orthorhombic vanadium dioxide (space group Cmcm) was studied in HSE06 (remark: other calculations of this phase find no net moment), where its net magnetic moment equals 1.00 μB/formula unit.
tetragonal Mn3MoAs3 (space group P4/nmm) was studied in r2SCAN+rVV10, where its total spin moment equals 7.64 μB/formula unit.
Within r2SCAN, monoclinic MnGe7SeTe7 (space group Cm) (remark: another spin order may be lower) is found to have a net moment of 5.00 μB/formula unit.
Within r2SCAN, cubic ZnAuTa (space group F-43m) is found to have a total spin moment of 0.00 μB/formula unit.
zinc silicate phase II was studied in PBEsol, where its total spin moment per formula unit equals 0.00 μB.
Within LDA, hexagonal manganese(II) selenide (space group P63/mmc) (remark: not the ground state) is found to have a net magnetic moment per f.u. of 2.83 Bohr magnetons.
K3Sc3NpS8 (space group R-3m) was studied in r2SCAN+rVV10, where its magnetic moment equals 0.00 μB per formula unit.
Within PBE+U, orthorhombic potassium strontium vanadate (space group P212121) is found to have a total spin moment of 0.00 μB per formula unit.
CoNi3Pd4 (space group R-3m) was studied in PBEsol (remark: another spin order may be lower), where its magnetic moment equals 5.50 μB/formula unit.
Within r2SCAN+rVV10, orthorhombic AgCsI2 (space group Pcca) is found to have a total spin moment of 0.00 μB per formula unit.
CaGe2Bi2 (space group R-3m) was studied in r2SCAN, where its total magnetic moment equals 0.00 μB per formula unit.
Al16Hf6GeSiO40 (space group Pmm2) was studied in r2SCAN0, where its net moment per formula unit equals 0.00 μB.
hexagonal SnZnEr (space group P63/mmc) was studied in PBEsol (remark: another spin order may be lower), where its magnetic moment equals 2.44 μB/formula unit.
Within r2SCAN, monoclinic NiRh2Pd2 (space group Cm) (remark: another spin order may be lower) is found to have a magnetic moment of 4.05 μB/formula unit.
Within r2SCAN, orthorhombic LaSr2Si4 (space group Immm) is found to have a total magnetic moment of 0.00 μB per formula unit.
Within r2SCAN, orthorhombic Ag7O11N (space group Fmm2) is found to have a magnetic moment of 0.00 μB per formula unit.